When SrMgAu4Al2 (R-3m) is calculated with r2SCAN meta-GGA, the unit cell volume (hexagonal axes, Z = 3) is 482.2 Å³.

We ran r2SCANh on TlLa7GaAl7O24 (R3) and found that its unit-cell volume (hexagonal axes) is 1310 Å³ and its number of atoms in the cell is 120.

When Nb<sub>2</sub>InC MAX phase is calculated with PET-MAD-S 1.6 (machine-learned potential), the volume of the conventional unit cell is 127.2 Å³, the number of formula units Z is 2 and the volume per atom is 15.90 Å³.

We ran DFT-LDA on cubic Cs<sub>2</sub>SiH<sub>6</sub> (Fm-3m, #225) and found that its conventional cell volume is 551.7 Å³, its number of formula units Z is 4 and its volume per atom is 15.32 Å³.

When GeSi3 (P3m1) is calculated with SCAN, the conventional cell volume (4 atoms) is 82.58 Å³ and the volume per atom is 20.65 Å³.

When Bi3PTe2 (C2/c) is calculated with r2SCAN+rVV10, the unit-cell volume (Z = 4) is 722.6 Å³.

We ran PET-OMAD-S (machine-learned potential) on tetragonal NbGe<sub>2</sub> (I4/mmm, #139) and found that its unit cell volume is 95.78 Å³ and its number of formula units Z is 2.

When cubic LaAg<sub>3</sub>O<sub>4</sub> (Pm-3n, #223) is calculated with HSEsol, the unit cell volume is 221.2 Å³ and the number of atoms in the cell is 16.

We ran GGA-PBEsol on L12 TiIr<sub>3</sub> and found that its unit cell volume (4 atoms) is 56.32 Å³.

We ran PET-OMat-S (machine-learned potential) on tetragonal IrCoNi<sub>2</sub>Al<sub>4</sub> (I4mm, #107) and found that its cell volume (Z = 2) is 199.5 Å³.

When HBr phase III (Cmc21) is calculated with rev-vdW-DF2, the unit cell volume is 175.3 Å³ and the number of atoms in the cell is 8.

When cubic Cu<sub>3</sub>BiSe<sub>4</sub> (P-43m, #215) is calculated with GGA-PBEsol, the unit cell volume is 183.6 Å³ and the number of formula units Z is 1.